{"formula": "Co2Si(101)/MnAs(10-10) interface", "xc": "r2SCAN+rVV10", "shortest distance across the interface [Å]": 2.31, "contact potential difference Φ(film) − Φ(substrate) [eV]": 0.06}
{"formula": "Ba3Lu2O7 (105)", "sg": "No. 139", "case": "BaLu2O2-terminated, with Ba beneath and, on the other side, Ba-terminated, with 5 O beneath", "xc": "r2SCAN", "γ_avg [J m⁻²]": 0.78, "average of the principal surface stresses (mean of both faces, tension positive) [N/m]": 0.1}
{"formula": "bcc radium", "xc": "r2SCAN", "DOS at the Fermi level [per eV per atom]": 1.02}
{"formula": "skutterudite CeOs4P12", "xc": "r2SCAN", "lattice vibrational free energy at 50 K [meV/atom]": 53, "lattice vibrational free energy at 100 K [meV/atom]": 52, "lattice vibrational free energy at 200 K [meV/atom]": 42, "lattice vibrational free energy at 298 K [meV/atom]": 24, "lattice vibrational free energy at 600 K [meV/atom]": -71, "lattice vibrational free energy at 1000 K [meV/atom]": -254}